formula  symmetry  system  method  remark  result
Ga2Sc4CN  P-3m1, No. 164  -  PBEsol  -  a 3.227 angstrom; c-axis length 14.24 angstrom; mass per unit volume 4.465 g/cm^3; mean distance to the closest neighbouring atom 2.412 angstrom
(100)-oriented Ir7Cr3 surface  C2/m, No. 12  -  r2SCAN  -  electron work function 4.49 eV
Fe2Mn2V2GeSi  P-4m2, No. 115  -  r2SCAN  -  first-neighbor distance r(Fe–Si) 2.42 angstrom; first-neighbor distance r(V–Fe) 2.42 angstrom; first-neighbor distance r(V–Mn) 2.42 angstrom; first-neighbor distance r(Mn–Ge) 2.45 angstrom
Hf2PdTe2  I4/mmm, No. 139  -  r²SCAN+rVV10  -  mass per unit volume 10.29 g/cm^3; energy relative to competing phases 206 meV/atom; energy of cohesion 5.23 eV atom⁻¹; density of states at the Fermi level 0.60 per eV per atom
CrPuO6H2  P-1, No. 2  -  r2SCAN  -  m_e* (DOS) 4.8 m₀; effective density of states at the conduction band edge at room temperature 2.6e+20 cm^-3; splitting between the lowest CB and the next like-spin CB 0.07 eV; spin splitting between the conduction band edges 0.53 eV; valence-band hole effective mass 1.3 m₀; m*_DOS,h 0.85 m₀
CuLu3O6  P-1, No. 2  300 K  r2SCAN  -  lattice thermal conductivity 7.4 W/(m·K); phonon thermal conductivity of the isotopically pure crystal 7.4 W/(m·K); lattice thermal conductivity including grain-boundary scattering (100 nm grains) 4.1 W/(m·K); thermal diffusivity due to phonons 2.8 mm²/s; volumetric heat capacity at constant volume 2.69 MJ/(m³ K); specific-heat-weighted anharmonic phonon linewidth in percent of frequency 2.6
Al2Co3Ti  P4/mmm, No. 123  -  WC  -  theoretical energy band gap 0.00 eV
Ba2NdBiO6  C2/m  (100) surface, ending in O over 2 Ba, from the bulk band edges  r2SCAN  4f levels left out  CBM depth below vacuum 1.92 eV